First-principles data

Crystal	Method	Result
vacancy-ordered double perovskite cesium hexabromoplatinate	CHGNet 0.3.0 (machine-learned potential)	volume of the unit cell (Z = 4) 1293 Å³
zinc-blende cadmium telluride	Stillinger-Weber (force field)	volume of the conventional unit cell 275.4 Å³; number of atoms in the cell 8